DFT results

[r2SCAN+rVV10] melt-quenched amorphous Hf0.56Si0.26La0.18Ox (remark: a learned potential made the glass): S_vib at room temperature = 2.37 k_B per atom, energy of zero-point motion = 74.5 meV atom⁻¹
[PBEsol+DMFT] Sc2CoAl in P4/mmm: Sommerfeld coefficient γ = 10.784 mJ/(mol K²)